DFT results

| formula | method | valence band offset (film relative to the substrate) [eV] | conduction band offset (film relative to the substrate) [eV] |
|---|---|---|---|
| SrGeO₃(101̄)/SiO₂(110) [I4̄2d] heterojunction | r2SCAN+rVV10 with HSE06 band edges | 1.46 | -1.10 |